| Compound | Symmetry | Case | Method | Remark | Result |
|---|---|---|---|---|---|
| Li2PbThTe4 | P2/m | - | r2SCAN+rVV10 shifted to the HSE06 gap | - | computed onset above band gap 0.93 eV; onset of direct absorption at 10 per μm 2.57 eV; direct absorption at 589 nm 0.78 per μm; efficiency of an ideal solar cell 0.5 μm thick by direct absorption 12.1 % |
| Rb2CuZn3F12 | P21/m | - | r²SCAN | - | net moment 0.1 μB/atom |
| C2H6O2S | Cmcm | - | MGGAC | - | hole mass (harmonic mean over directions) 2.250 m_e |
| SrBe2As2 | P-3m1 | - | r2SCAN shifted to the HSE06 gap | - | computed onset above band gap 0.98 eV; onset of direct absorption at 10 per μm 2.47 eV; direct absorption at 589 nm 0.63 per μm; efficiency of an ideal solar cell 0.5 μm thick by direct absorption 9.8 % |
| RuTeSe | Pmn21 | - | r²SCAN | - | energy of formation -0.4 eV/atom |
| TaRu(101) (P4/mmm)/ZrO2(111) (Fm-3m) | - | - | r2SCAN+rVV10 with HSE06 band edges | this method failed a lab check: a barrier's change between two metals on one substrate | electron barrier 1.27 eV; hole barrier 3.73 eV |
| La3Ta2N6 | I4/mmm | - | r²SCAN | - | rms displacement along one axis at 298 K (La) 0.072 Å; rms displacement along one axis at 298 K (Ta) 0.054 Å; rms displacement along one axis at 298 K (N) 0.090 Å |
| Na3Cu2O4 | P21/c | - | r²SCAN | - | mean Bader basin volume (Na) 8.7 Å³; mean Bader basin volume (Cu) 13.6 Å³; mean Bader basin volume (O) 16.2 Å³ |
| Imma BaAg2(121) on Fm-3m PbSe(100) | - | - | r2SCAN+rVV10 | - | shortest distance across 2.85 Å |
| NbFeB2 | Pnma | - | r²SCAN | - | largest atomic moment 2.27 μB; magnetisation 0.00 T; size of the spin polarisation at Fermi level 0.00 %; lead of parallel spins over the best other order -4 meV per magnetic atom |
| Ti2AlC(0001) (P63/mmc)/NiSi3P4(102) (I-42m) | - | - | r2SCAN+rVV10 | this method failed a lab check: work of separation | work of separation 3.67 J/m² |
| LiC5 | Cmmm | - | r²SCAN | - | bulk modulus 162 GPa |
| apatite-type NaSr3Gd(PO4)3F | - | at 300 K | r²SCAN | - | lattice thermal conductivity 1.4 W/(m K); isotopically pure lattice thermal conductivity 1.4 W/(m K); lattice thermal conductivity in 100 nm grains 1.2 W/(m K); lattice thermal diffusivity 0.62 mm²/s; isochoric heat capacity 2.21 MJ/(m³ K); heat capacity weighted anharmonic linewidth percent of frequency 3.5 |
| La2SnS5 | Pbam | - | r²SCAN | - | mean phonon frequency (La) 108 cm-1; mean phonon frequency (Sn) 128 cm-1; mean phonon frequency (S) 221 cm-1 |
| Ca2Ge | Pnma | interstitial Ca (Ca_i) | HSE | further charges may be stable | transition level above valence band (+2/+1) 0.71 eV; transition level below conduction band (+2/+1) 0.03 eV; transition level above valence band (+1/0) 0.74 eV; transition level below conduction band (+1/0) 0.00 eV |
| NaScS2O8 | P-3m1 | - | GGA-PBEsol | without LO-TO splitting | top optical phonon 1248 cm-1 |